Ti11Sb5 (I422) | r2SCAN | formation enthalpy -0.50 eV/atom
WRuCoPd (#47) | PET-OMat-S (machine-learned potential) | formation enthalpy 0.04 eV/atom
La2Pd4SnSi3 (#115) | r2SCAN | formation enthalpy -0.89 eV/atom
SrGdCuTe3 (#63) | r2SCAN+rVV10 | formation enthalpy -1.40 eV/atom
Ba2Ag3In (#8) | r2SCAN | formation enthalpy -0.33 eV/atom
hexagonal Laves phase LaOs2 | r2SCAN | formation enthalpy -0.06 eV/atom
SrPtAl2Si (#107) | rMS-RPBEl (remark: doubtful: it includes the strain energy of another functional's geometry) | formation enthalpy -0.74 eV/atom
Cd3Zn3Te5Se (Cm) | vdW-DF2 | formation enthalpy -0.39 eV/atom
Na2RhO2F (P-3m1) | RPA@r2SCAN | formation enthalpy -1.88 eV/atom
Ir2ZnGa (#225) | PET-MAD-S 1.6 (machine-learned potential) | formation enthalpy -0.39 eV/atom
TiPt3Cu2 (#65) | r2SCAN | formation enthalpy -0.62 eV/atom
Sc4Cu2In5 (P2/m) | r2SCAN | formation enthalpy -0.44 eV/atom
In2PSb (#160) | PET-MAD-S 1.6 (machine-learned potential) | formation enthalpy -0.25 eV/atom
CaSr3S4 (#65) | WC (remark: doubtful: it includes the strain energy of another functional's geometry) | formation enthalpy -2.20 eV/atom
La3Ni (Cmcm) | r2SCAN | formation enthalpy -0.14 eV/atom [expt.: La3Ni (Pnma): formation enthalpy -52.1 kJ/mol]
AlGa3N3P (#8) | BEEF-vdW | formation enthalpy -0.41 eV/atom
SbO2F (P21/c) | HSE06 | formation enthalpy -1.57 eV/atom
CaZnGe (P63/mmc) | LDA | formation enthalpy -0.58 eV/atom
AgHg2InSe4 (#121) | r2SCAN | formation enthalpy -0.39 eV/atom
ScZnGa6 (#65) | r2SCAN | formation enthalpy -0.14 eV/atom
YLuTa2O8 (#82) | r2SCAN | formation enthalpy -3.56 eV/atom
TlPTeO5 (#2) | r2SCAN | formation enthalpy -1.67 eV/atom
Nb3Fe5Co3Al (#156) | r2SCAN | formation enthalpy -0.09 eV/atom
Nb2AuC (#166) | LDA | formation enthalpy -0.49 eV/atom
Ga2TeSSe (#9) | vdW-DF3-opt2 | formation enthalpy -0.50 eV/atom
SrYPt2Ga2 (#164) | PBEsol | formation enthalpy -0.95 eV/atom
BaSrCoPdN (Imma) | LDA (remark: doubtful: it includes the strain energy of another functional's geometry) | formation enthalpy -0.58 eV/atom
CdZn4S3Se2 (#160) | vdW-DF2 | formation enthalpy -0.82 eV/atom
Ba3Sr3As4P2 (#189) | r2SCAN+rVV10 | formation enthalpy -1.26 eV/atom
KZn2BS3Cl2 (R32) | r2SCAN+D3(BJ)-ATM | formation enthalpy -1.17 eV/atom
MgSc2O (#166) | MS-PBEl (remark: doubtful: it includes the strain energy of another functional's geometry) | formation enthalpy -1.43 eV/atom
HfTa2Mn3 (I4/mmm), I4/mmm order with 67% unlike pairs | PBEsol | formation enthalpy -0.24 eV/atom